| formula | symmetry | system | method | remark | result | experiment |
|---|---|---|---|---|---|---|
| Au2NiSn | C2/m | at 0.5 GPa | GGA-PBEsol | - | a-axis lattice constant 4.581 Å; b-axis length 4.588 Å; unit-cell parameter c 6.425 Å; density 14.05 g/cm3; mean NN distance 2.738 Å; average distance from the Ni site to its 8 nearest neighbors 2.675 Å | - |
| Zr2TcIn | P4/mmm | - | r²SCAN | - | magnetic moment per atom 0.0 μ_B/atom | - |
| LiAgI2 | P4/mmm | - | r²SCAN | - | computed band gap 1.1 eV | - |
| (110)-oriented UFe8Al4 surface | I4/mmm | - | r²SCAN | on (110), nearest to Fe | dissociative adsorption barrier of gas-phase H2 (r2SCAN) 0.17 eV; r2SCAN energy of H2 fragments coadsorbed on neighboring sites -0.99 eV; E_TS for H2 dissociation in r2SCAN 0.17 eV | - |
| beta-GaAlO3 | - | - | r²SCAN | without LO-TO splitting | top zone-centre optical mode 801 cm^-1 | - |
| ferroelectric lithium metaniobate | R3c | - | r²SCAN+rVV10 | - | density 4.70 g/cm3; formation energy ΔE_cp relative to the most competing phases -26 meV per atom; cohesive energy per atom 6.22 eV atom⁻¹ | density = 4.7 g/cm³ (single crystal, Li-deficient) |
| TiMo2 | I4/mmm | - | GGA-PBE | - | bulk modulus K 195 GPa | - |
| TlSn2Br5 | I4/mcm | - | HSE | - | computed min. direct gap 3.19 eV | - |